Simulation summary

* MnFe2Co2 (C2/m): MEAM (force field) unit cell volume 115.3 Å³, number of formula units Z 2
* monoclinic B₈Co₃Mn₅ (Cm, no. 8): r2SCAN meta-GGA unit cell volume 259.3 Å³, number of atoms in the cell 32
* tetragonal AlN₂Sc (P4/nmm, no. 129): PET-MAD-S 1.6 (machine-learned potential) unit cell volume 79.04 Å³, number of atoms in the cell 8
* tetragonal C₂Hf₃N₂Ti (P4mm, no. 99): PET-OMAD-S (machine-learned potential) unit cell volume 90.90 Å³, number of formula units Z 1